Calculated properties

HfNi4Sn (F-43m) by r²SCAN → d(log moment)/d(log volume) 4.15, K 188 GPa
tetragonal K2MgH4 (001) covered by hexagonal Ru (10-10) by r²SCAN+rVV10 with HSE06 band edges (remark: this method failed a lab check: a barrier's change between two metals on one substrate) → ΦBn 1.03 eV, ΦBp 3.57 eV
cubic Hf3 In1 N1 (Pm-3m, #221) by HSE06 → computed band gap 0.00 eV
monoclinic Al1 La8 Zn2 (C2/m, #12) by r²SCAN → La 5d electron count per atom (filled states) 2.4, normalized first moment of the occupied La 5d projected density of states about EF -1.07 eV, La 4f electron count per atom (filled states) 0.1, normalized first moment of the occupied La 4f projected density of states about EF -0.71 eV, Zn 3d electron count per atom (filled states) 9.9, normalized first moment of the occupied Zn 3d projected density of states about EF -7.16 eV
monoclinic B3 K1 O9 Zn4 (P2/c, #13) by r²SCAN → electron effective mass along a direction 5° from [101] 0.54 m_0, electron mass transverse to that direction 0.47 m_0
tetragonal Cu2 Mg1 Ni1 (P4/mmm, #123) by r²SCAN → absorption cross section per unit volume of a small sphere in water from 400 to 700 nm 18 μm²/μm³, absorption cross section per unit volume of a small sphere in water from 700 to 1350 nm 4.7 μm²/μm³
orthorhombic disilicon dinitride oxide, B hopping between interstitial positions, 1- charge state by HSE06 (remark: this method missed its lab check) → ΔEm for migration in the (0 0 1) plane 3.40 eV
orthorhombic zinc germanium nitride (Pna21, #33), temperature: 300 by r²SCAN → r2SCAN-BTE phonon thermal conductivity at 300 K, maximised over all directions 66.70 W/mK, average lattice thermal conductivity κL at 300 K without isotope scattering (Boltzmann transport equation, r2SCAN) 68.92 W/mK, four-phonon contribution to the total scattering rate of heat-carrying phonons at 300 K (BTE, r2SCAN) 3.5 %, κ-weighted median phonon MFP (r2SCAN, BTE, 300 K) 458.4 nm, κL along a at 300 K (BTE, r2SCAN) 61.83 W/mK, κL along b at 300 K (r2SCAN, phonon BTE) 63.08 W/mK
monoclinic Co2 Ni2 Ta3 Zr5 (Cm, #8) by GGA-PBEsol → ΔEf -0.26 eV atom⁻¹
triclinic Cl6 K2 Ru1 Tl1 (P-1, #2) by r²SCAN+rVV10 → effective electron mass m*e (∥ [11−1]) 0.91 m_0, electron effective mass along a direction 8° from [1−11] 3.5 m_0
orthorhombic B1 H1 Na2 O3 (Pnma, #62) by r²SCAN → stiffness coefficient c44 1.0 GPa, stiffness coefficient c55 24.7 GPa, stiffness coefficient c66 13.4 GPa
Pd2AgSb (Fm-3m) by r²SCAN → absorption cross section per unit volume of a small sphere in water from 400 to 700 nm 20 μm²/μm³, absorption cross section per unit volume of a small sphere in water from 700 to 1350 nm 7.7 μm²/μm³